DFT results

Within MEAM (force field), dhcp Pd is found to have a unit-cell volume (4 atoms) of 58.87 Å³ and a volume per atom of 14.72 Å³.

Sr2Pt2GaSn3 (P1) was studied in DFT-PBEsol, where its conventional cell volume equals 188.0 Å³ and its number of atoms in the cell equals 8.

SrBe3P3 (Pm-3n) was studied in DFT-PBEsol, where its volume of the unit cell (14 atoms) equals 225.4 Å³.

V2Se5 (I4/mmm) was studied in PET-OMat-S (machine-learned potential), where its unit cell volume equals 495.1 Å³ and its number of atoms in the cell equals 14.